Computed values

When lutetium replacing calcium (LuCa) in CaTi2O4 (Cmcm, #63) (1 in 6) is calculated with HSE, the substitution energy is 0.0 eV. We ran r²SCAN on ScPd8Al2 (Immm, #71) and found that its absolute value of eQV_zz/h at the aluminum nucleus is 3.11 MHz and its maximum aluminum nuclear quadrupole resonance (NQR) frequency is 0.874 MHz. When CaReO4I (C2/m, #12) is calculated with r2SCAN+rVV10, the computed bandgap is 2.0 eV. When Sc2Rh3Al (Cmmm, #65) is calculated with r²SCAN, the minimum Rh–Al interatomic distance is 2.65 Å and the minimum Sc–Rh interatomic distance is 2.67 Å. When a vacant oxygen site (VO) in C32H22F10N2O6 (P-1, #2) (site 2i at 0.23 0.3 0.81, in equilibrium with the phases into which the crystal would decompose) is calculated with r2SCAN+rVV10 with HSE06 band edges, the defect formation energy at the valence band maximum (q = 0) is 0.86 eV and the defect formation energy at the valence band maximum (q = -1) is 4.59 eV. We ran r²SCAN on the LiGaSi2O6(100) surface (C2/c, #15) (outermost layer O, subsurface O and Si, from the bulk band edges) and found that its surface EA is 3.9 eV. When AgCuPO4 (C2/m, #12) is calculated with r2SCAN+rVV10, the maximum local magnetic moment is 0.68 Bohr magnetons, the spontaneous magnetization is 0.00 T and the ferromagnetic stabilization energy relative to the lowest competing magnetic order is -9.1 meV per magnetic atom. When CsRb2PdF5 (P4/mbm, #127) is calculated with r²SCAN, the linear pressure coefficient of Eg is 21.1 meV/GPa, the computed band-gap deformation potential dE_g/d ln V is -0.59 eV, the computed direct-gap volume deformation potential aV is -0.64 eV and the bulk modulus of elasticity is 28.1 GPa.